Simulation summary

Zr2NiAl2 (C2/c) by DFT (r2SCAN) => ε$_2$^inter(0.5 eV) 57, ε$_2$^inter(0.75 eV) 50, ε$_2$^inter(1 eV) 40, ε$_2$^inter(1.25 eV) 29, ε$_2$^inter(1.5 eV) 21, ε$_2$^inter(2 eV) 14
Ba$_2$Zn$_5$Si$_3$ (P4mm, #99) by DFT (r2SCAN) => ε$_2$^inter(0.5 eV) 39, ε$_2$^inter(0.75 eV) 19, ε$_2$^inter(1 eV) 16, ε$_2$^inter(1.25 eV) 18, ε$_2$^inter(1.5 eV) 20, ε$_2$^inter(2 eV) 21
Rh$_2$CuIn (P4/mmm, #123) by DFT (r2SCAN) => ε$_2$^inter(0.5 eV) 51, ε$_2$^inter(0.75 eV) 36, ε$_2$^inter(1 eV) 24, ε$_2$^inter(1.25 eV) 21, ε$_2$^inter(1.5 eV) 18, ε$_2$^inter(2 eV) 20
Sc4Cu2GaAl (R-3m) by DFT (r2SCAN) => ε$_2$^inter(3 eV) 11, ε$_2$^inter(5 eV) 9.5
HfTcSn (I4/mmm, #139) by DFT (r2SCAN) => ε$_2$^inter(0.5 eV) 13, ε$_2$^inter(0.75 eV) 13, ε$_2$^inter(1 eV) 15, ε$_2$^inter(1.25 eV) 15, ε$_2$^inter(1.5 eV) 19, ε$_2$^inter(2 eV) 20
CaPd2P2 (P4/mmm) by DFT (r2SCAN) => ε$_2$^inter(3 eV) 7.0, ε$_2$^inter(5 eV) 7.5
La2Mg3Rh2 (C2/m) by DFT (r2SCAN) => ε$_2$^inter(0.5 eV) 57, ε$_2$^inter(0.75 eV) 47, ε$_2$^inter(1 eV) 34, ε$_2$^inter(1.25 eV) 27, ε$_2$^inter(1.5 eV) 20, ε$_2$^inter(2 eV) 20
ordered Ta$_{1.5}$Nb$_{1.5}$Sn (Pmm2, #25) by DFT (r2SCAN) => ε$_2$^inter(0.5 eV) 74, ε$_2$^inter(0.75 eV) 45, ε$_2$^inter(1 eV) 31, ε$_2$^inter(1.25 eV) 31, ε$_2$^inter(1.5 eV) 31, ε$_2$^inter(2 eV) 25